DFT results

Within r2SCAN, Sc₅S₄Cl₂ (space group No. 156) is found to have a relative spread of the superconducting gap over the Fermi surface (r2SCAN, with any SOC correction) of 72 %, a r2SCAN London penetration depth λL in the clean limit, including any SOC correction of 75 nm, a clean-limit coherence length (r2SCAN, with any SOC correction) of 48 nm, a product λ⟨ω²⟩ of EPC constant and mean square phonon frequency in r2SCAN, with any SOC correction of 338 meV² and an Allen-Dynes logarithmic average frequency ωln (r2SCAN, any SOC correction included) of 17.2 meV.